Formula	Symmetry	Functional	Total spin moment [μB/formula unit]
monoclinic perovskite BiMnO₃	C2/c, monoclinic	DFT-PBE	4.0
Na₄Li₃Ba₈AgTe₈F₈	Pmm2, orthorhombic	r2SCAN+rVV10	0.00